[r²SCAN] Nb5 Ni4 P4 (space group I4/m) (remark: metallic, and in good metals electrons carry most of the heat): electronic thermal conductivity LσT at 300 K (Wiedemann–Franz) = 14 W/(m K), ratio of bulk to shear moduli (K/G) = 1.92, longitudinal wave speed cL = 6.99 km/s, S-wave velocity VS = 3.87 km/s, Debye velocity = 4.32 km/s, T_Debye = 542 K, minimum phonon thermal conductivity = 1.5 W/(m K)
[r²SCAN] Ni1 Ta2 V3 (space group R-3m) (remark: metallic, and in good metals electrons carry most of the heat): electronic thermal conductivity LσT at 300 K (Wiedemann–Franz) = 13 W/(m K), ratio of bulk to shear moduli (K/G) = 2.44, longitudinal wave speed cL = 5.51 km/s, S-wave velocity VS = 2.84 km/s, Debye velocity = 3.18 km/s, T_Debye = 389 K, minimum phonon thermal conductivity = 1.1 W/(m K)
[r²SCAN] rock-salt InAs (space group Fm-3m) (remark: metallic, and in good metals electrons carry most of the heat): electronic thermal conductivity LσT at 300 K (Wiedemann–Franz) = 22 W/(m K), ratio of bulk to shear moduli (K/G) = 2.21, longitudinal wave speed cL = 4.11 km/s, S-wave velocity VS = 2.18 km/s, Debye velocity = 2.44 km/s, T_Debye = 255 K, minimum phonon thermal conductivity = 0.58 W/(m K) [expt.: InAs (F-43m): longitudinal speed of sound = 4.28 km/s, transverse speed of sound = 2.35 km/s; InAs (sphalerite, F-43m): Debye temperature = 249 K (0 K)]
[r²SCAN] Mg1 Pr1 (space group Pm-3m) (remark: metallic, and in good metals electrons carry most of the heat): electronic thermal conductivity LσT at 300 K (Wiedemann–Franz) = 13 W/(m K), ratio of bulk to shear moduli (K/G) = 1.64, longitudinal wave speed cL = 3.88 km/s, S-wave velocity VS = 2.25 km/s, Debye velocity = 2.50 km/s, T_Debye = 239 K, minimum phonon thermal conductivity = 0.48 W/(m K)